Calculated properties

Crystal, Symmetry, Case, Functional, Remark, Result, experimental value
orthorhombic Ba2InGaO5, Imma, -, r2SCAN meta-GGA, -, largest electro-optic tensor element rij 0.00 pm/V; largest product of the cubed refractive index and the Pockels coefficient 0.00 pm/V; maximum electro-optic figure of merit n³r/ε (ε along the field) 0.00 pm/V, -
tetragonal LaCr4C4, I4/m, -, r2SCAN meta-GGA, -, "Drude plasma energy ħΩ_p 1.78 eV; RMS Fermi velocity 1.82 ×10⁵ m/s; ρλ 30.3 ×10⁻¹⁶ Ω m²; ωp,min 1.65 eV; largest intraband plasma frequency 2.01 eV; resistivity scaling figure of merit ρλ for the best axis 23.2 ×10⁻¹⁶ Ω m²", -
MnCuSb, F-43m, -, r2SCAN meta-GGA, -, n(Mn 3d) per atom summed over filled states 5.5; occupied Mn 3d band center relative to the Fermi level -3.81 eV; n(Cu 3d) per atom summed over filled states 9.7; occupied Cu 3d band center relative to the Fermi level -4.08 eV; n(Sb 5s) per atom summed over filled states 1.7; occupied Sb 5s band center relative to the Fermi level -10.24 eV, -
geikielite (MgTiO3), R-3, "interstitial O, in the growth that favours it most", r2SCAN with HSE06 band edges, further charges may be stable, ΔHf (EF = E_VBM + Eg/2) 3.07 eV, -
trigonal ordered Hf0.75Zr0.25V2, P3m1, -, r2SCAN meta-GGA, -, V/N 16.7 Å3/atom, -
orthorhombic FrNaHgTe2, Cmme, -, r2SCAN+rVV10, -, V/N 39.5 Å3/atom, -
amorphous Si2N2O, -, "Zr on Si's site, mean over sites", HSE06 hybrid DFT, this method missed its lab check in oxides; a learned potential made the glass; only 1 of 6 sites gave a value, vertical trap level above the valence band edge for q = +1 → 0 1.22 eV; E_CBM − ε_vert(+1→0) 3.56 eV, -
monoclinic Mg6SeS5, C2/m, "Li substitutional on Mg (Li_Mg), 4i site at (0.26, 0, 0.75)", r2SCAN with HSE06 band edges, further charges may be stable, full width at half maximum of the emission band at 300 K for electron capture at charge 0 0.45 eV, -
triclinic UP2O7, P1, -, r2SCAN+U, -, formation energy relative to the convex hull 12 meV per atom; mass per unit volume 4.09 g cm⁻³, -
monoclinic Cd3PI2Cl, Pm, -, r2SCAN+rVV10 shifted to the HSE06 gap, -, theoretical absorption onset relative to the band gap 0.15 eV; direct-transition absorption onset at α = 10 × 10⁴ cm⁻¹ 3.30 eV; 589 nm absorption coefficient due to k-conserving transitions 0.00 per μm; ideal solar cell efficiency for a 0.5 μm thick absorber with direct absorption only 15.7 %, -
tetragonal BaTe3, P-421m, -, r2SCAN meta-GGA, -, V/N 36.2 Å3/atom, -
BaNiP2O7, P-1, -, r2SCAN+U, -, m*_DOS (electrons) 23 m0; Nc at 300 K 2.7e+21 per cm³; energy offset of the next same-spin conduction band 0.13 eV; effective mass of a hole (m*h) 42 m0; valence band DOS mass 21 m0; NV (300 K) 2.4e+21 per cm³, -
monoclinic RuPSe, P21/c, -, r2SCAN with spin–orbit coupling, "The undoped crystal's own electrons and holes change the coefficient by 10 μV/K or more up to 10¹⁹ per cm³ at 600 K and up to 10²⁰ at 900 K, and the second set's often at heavier doping and lower temperature too. Those values hang on the gap, and on giving electrons and holes the same relaxation time. r2SCAN usually makes a gap too narrow. HSE06 gives these bands a gap of 0.81 eV", "S (undoped, τ ∝ 1/DOS, 300 K) 447 μV K⁻¹; S (undoped, τ ∝ 1/DOS, 600 K) 247 μV K⁻¹; S (undoped, τ ∝ 1/DOS, 900 K) 176 μV K⁻¹", -
Hf6FeP2, P-62m, -, r2SCAN meta-GGA, -, "Drude plasma energy ħΩ_p 2.82 eV; RMS Fermi velocity 2.98 ×10⁵ m/s; ρλ 19.4 ×10⁻¹⁶ Ω m²; ωp,min 1.64 eV; largest intraband plasma frequency 4.31 eV; resistivity scaling figure of merit ρλ for the best axis 8.75 ×10⁻¹⁶ Ω m²", -
LaMn2PN, Cmcm, -, r2SCAN meta-GGA, -, elastic shear modulus 80.7 GPa; Young's modulus 194 GPa; Poisson ratio 0.20; mass per unit volume 6.27 g cm⁻³; incompressibility K 108 GPa; Ranganathan–Ostoja-Starzewski anisotropy index 0.14, -
orthorhombic MnFeP, Pnma, -, r2SCAN meta-GGA, -, mass per unit volume 6.78 g cm⁻³; formation energy ΔEcp relative to the most competing phases 36 meV per atom; cohesive energy (E_coh) 4.26 eV atom⁻¹; DOS at the Fermi level 0.19 per eV per atom, -
Pb3Ge5, R3m, -, DFT (PBEsol), -, formation energy per atom 0.20 eV atom⁻¹, -
rhombohedral Na7US6, R3, -, r2SCAN meta-GGA, -, formation energy relative to the convex hull 51 meV per atom; cohesive energy (E_coh) 3.60 eV atom⁻¹; mass per unit volume 2.92 g cm⁻³; formation enthalpy with spin-orbit coupling -1.414 eV atom⁻¹, -
tetragonal Fe3Al, I4/mmm, -, r2SCAN with spin–orbit coupling, -, MCA constant 1.93 MJ/m³; E_MCA 0.20 meV per magnetic atom; magnetocrystalline anisotropy field μ₀H_A 2.7 T; dimensionless magnetic hardness (κ) 0.87; theoretical maximum energy product 642 kJ/m³; magnetic polarization J (spin only) 1.80 T, "Fe3Al (Fe3Al-type ordered, Fm-3m): magnetic anisotropy constant = -0.019 MJ/m³ (80 K, K1, annealed, ordered); Fe3Al (Fm-3m): saturation magnetisation = 1.4 T"
triclinic C9H17NO2, P-1, -, r2SCAN+rVV10, -, average C Bader charge 0.24 e; average H Bader charge 0.10 e; average O Bader charge -1.24 e; average N Bader charge -1.37 e, -
SrLa4Pd4, I4/m, -, r2SCAN meta-GGA, -, C11 63.7 GPa; C12 27.3 GPa; C13 28.4 GPa; C33 92.8 GPa; C44 11.9 GPa; C66 14.3 GPa, -
BeGeAs2, I-42d, "interstitial Ge, in the growth that favours it most", r2SCAN with HSE06 band edges, -, "E_f(q = -2, EF = E_VBM) 6.89 eV", -
monoclinic Hf7As4, C2/m, -, r2SCAN meta-GGA, -, total spin magnetization with SOC 0.56 μB per formula unit, -
AgCuSc2Se4, I-42m, -, GW (G₀W₀@HSE06), -, theoretical band gap 2.59 eV, -